Calculated properties

Within r2SCAN, antiperovskite Mn4N (Pm-3m) is found to have a volume of the unit cell of 62.70 Å³ and a number of formula units Z of 1.
orthorhombic LaLuAl₂O₆ (#44) was studied in PBEsol, where its volume of the unit cell (Z = 2) equals 208.2 Å³.